Calculated properties

At the r²SCAN+rVV10 with HSE06 band edges level, a Sn self-interstitial (Sn_i) in tin disulfide (SnS2) (space group R-3m, no. 166) (Δμ at the growth limit of lowest defect ΔH_f) (remark: further charges may be stable) shows a defect formation energy at mid-gap of -1.38 eV.
At the r²SCAN with HSE06 band edges level, As incorporated on the Si sublattice (As_Si) in orthorhombic barium orthosilicate (space group Pnma, no. 62) (Δμ at the growth limit of lowest defect ΔH_f) shows a defect formation energy at mid-gap of 0.18 eV.
According to r²SCAN with HSE06 band edges, a Se self-interstitial (Se_i) in ordered Mg0.125Zn0.875Se (space group F-43m, no. 216) (Δμ at the growth limit of lowest defect ΔH_f) has a defect formation energy at mid-gap of 2.23 eV.
According to r²SCAN with HSE06 band edges, Al incorporated on the Si sublattice (Al_Si) in 2H-silicon carbide (Δμ at the growth limit of lowest defect ΔH_f) has a defect formation energy at mid-gap of 0.44 eV.
According to r²SCAN+rVV10 with HSE06 band edges, C incorporated on the P sublattice (C_P) in ordered InAs0.5P0.5 (space group P-4m2, no. 115) (Δμ at the growth limit of lowest defect ΔH_f) has a defect formation energy at mid-gap of 2.55 eV.
According to r²SCAN with HSE06 band edges, the Co interstitial (Co_i) in cubic gallium arsenide (Δμ at the growth limit of lowest defect ΔH_f) (remark: further charges may be stable) has a defect formation energy at mid-gap of 1.93 eV.
At the r²SCAN with HSE06 band edges level, Tb on Ge's site in Ge(SeO3)2 (space group P21/c) (in the growth that favours it most) shows a defect formation energy at mid-gap of 2.03 eV.
According to r²SCAN with HSE06 band edges, Cr on Al's site in Sr5CaAl2O8F2 (space group Fmm2) (in the growth that favours it most) has a defect formation energy at mid-gap of 0.91 eV.